DFT results

Mg3TaPt4 (P4/mmm) by r²SCAN → imaginary part of the interband dielectric function at 3 eV 12, imaginary part of the interband dielectric function at 5 eV 6.7
monoclinic NbTe2 (C2/m) by PBEsol + SOC → superconducting T_c for a Coulomb pseudopotential of 0.10 0.18 K, superconducting T_c for a Coulomb pseudopotential of 0.16 0.00 K
rhombohedral B2GeNi2O6 (R-3) by HSE → maximum absolute local magnetic moment on Ni (atomic-sphere integration) 1.71 μB
CaC4O4 (I41/amd), neutral O vacancy, 36-atom cell by vdW-DF → calculated HOMO-LUMO gap 1.623 eV
hexagonal GaN (10-10)/6H SiC (0001)A interface, coincidence cell 2 by r²SCAN+rVV10 (remark: this method missed its lab check) → barrier height for holes going from the film to the substrate -0.69 eV, barrier height for electrons going from the substrate to the film -0.73 eV
orthorhombic BrHMg (Pbca) by HSE → calculated E_g^dir 5.39 eV, calculated band gap in the presence of spin-orbit coupling 5.17 eV
Pnma SrZrO3(010) on C2/m Ga2O3(100) by r²SCAN+rVV10 with HSE06 band edges → barrier height for holes going from the film to the substrate -0.06 eV, barrier height for electrons going from the substrate to the film 1.08 eV
trigonal Rh5Te8 (P-3m1) by r²SCAN → imaginary part of the interband dielectric function at 0.5 eV 53, imaginary part of the interband dielectric function at 0.75 eV 36, imaginary part of the interband dielectric function at 1 eV 36, imaginary part of the interband dielectric function at 1.25 eV 27, imaginary part of the interband dielectric function at 1.5 eV 26, imaginary part of the interband dielectric function at 2 eV 17
monoclinic BaPd2Se4 (P21/m) by r²SCAN+rVV10 → electron effective mass at 16° from the normal to the bc plane 0.40 m₀, conduction-band effective mass at 16° from the c axis 1.0 m₀, electron mass parallel to the b-axis 1.1 m₀
monoclinic Ga2Te5 (Cc), hole transport by r²SCAN + SOC (remark: The undoped crystal's own electrons and holes change the coefficient by 10 μV/K or more up to 10¹⁹ per cm³ at 900 K, and the second set's often at heavier doping and lower temperature too. Those values hang on the gap, and on giving electrons and holes the same relaxation time. r2SCAN usually makes a gap too narrow. HSE06 gives these bands a gap of 1.11 eV) → thermopower at 300 K for a doping level of 1e+18 cm⁻³ 546 μV K⁻¹, thermopower at 300 K for a doping level of 1e+19 cm⁻³ 361 μV K⁻¹, thermopower at 300 K for a doping level of 1e+20 cm⁻³ 212 μV K⁻¹, thermopower at 300 K for a doping level of 1e+21 cm⁻³ 57 μV K⁻¹
hexagonal CdS (P63mc), S-on-Cd antisite defect, site 2b at 1/3 2/3 0.17 by HSE → (2+/+) level relative to the valence band maximum 0.29 eV, (2+/+) level's depth below the conduction band minimum 1.88 eV, (+/0) level relative to the valence band maximum 0.84 eV, (+/0) level's depth below the conduction band minimum 1.33 eV, (0/−) level relative to the valence band maximum 1.85 eV, (0/−) level's depth below the conduction band minimum 0.32 eV
triclinic Cs2H2O4Si (P-1) by r²SCAN → volume per atom 17.0 Å³ per atom
orthorhombic As2Ga3InSb2 (Pmm2) by r²SCAN → frequency of the lowest Γ-point optical mode (negative values denote imaginary frequencies) 44.58 1/cm
SrPt2SbAs (P4/nmm) by r²SCAN → average Sr Bader charge 1.45 e, average Pt Bader charge -0.86 e, average Sb Bader charge 0.33 e, average As Bader charge -0.06 e
MgxZn1−xSiAs2 (x = 0.5) (I-42d), disordered solid solution by HSE → calculated band-gap energy 1.81 eV
monoclinic AcKSr2Te4 (P2/m) by r²SCAN+rVV10 → average K Bader charge 0.78 e, average Sr Bader charge 1.49 e, average Ac Bader charge 1.93 e, average Te Bader charge -1.42 e
trigonal CeCu2Ge2La (P-3m1) by r²SCAN → magnetisation μ_0M 0.094 T, spin polarization ratio at the Fermi level 51 %
monoclinic Ga5Ge2Y4 (P2/m) by r²SCAN → Ge 4s orbital occupancy per atom 1.2, barycentre of the filled part of the Ge 4s band referenced to the Fermi energy -9.24 eV, Ge 4p orbital occupancy per atom 2.9, barycentre of the filled part of the Ge 4p band referenced to the Fermi energy -3.39 eV
cubic AgAt6Cs2In (Fm-3m) by r²SCAN+rVV10 → volume per atom 44.3 Å³ per atom
monoclinic In2O5Sr2 (C2/m) by r²SCAN → CBM effective mass 0.29 m₀
C2HO2Br3 (C2/c) by r²SCAN+rVV10 → energy above the convex hull 170 meV per atom, cohesive energy E_c 3.92 eV per atom, density ρ 3.28 g/cm^3
tetragonal AlCa4Zn (P4/mmm) by r²SCAN → net magnetization 0.07 μB/atom
LaBi3Cr4O12 (Pm) by r²SCAN+U → electron mass parallel to the b-axis 0.88 m₀, electron m* at 3° relative to [10−1] 1.4 m₀, electron m* at 4° relative to [101] 1.9 m₀
monoclinic Fe2TaTe3 (P21/m), at 300 K by r²SCAN+rVV10 (remark: metallic, and in good metals electrons carry most of the heat; the lattice part leaves out scattering by electrons, so may be too high) → κ_lat 2.8 W/(m·K), isotopically pure lattice thermal conductivity 2.8 W/(m·K), lattice thermal conductivity including grain-boundary scattering (100 nm grains) 1.8 W/(m·K), thermal diffusivity due to phonons 1.7 mm²/s, isochoric heat capacity per unit volume 1.66 MJ/(m³ K), anharmonic phonon line width in % of frequency (heat-capacity-weighted average) 1.9